Formula; Space group; Case; Functional; Directionally averaged HSE06 κ_L at 300 K [W/(m·K)]; HSE06-BTE phonon thermal conductivity at 300 K, minimised over all directions [W/(m·K)]; κ_L,max/κ_L,min at 300 K (HSE06, BTE); Mean relative phonon linewidth at 300 K (BTE, HSE06) [%]; Wave-like tunneling fraction of κ_L at 300 K from the Boltzmann transport equation with HSE06 [%]
Rb3Ca2Mo2O8(AsO4); C2/c; temperature: 300; Boltzmann equation in the hybrid HSE06; 0.86; 0.68; 1.60; 4.60; 43.19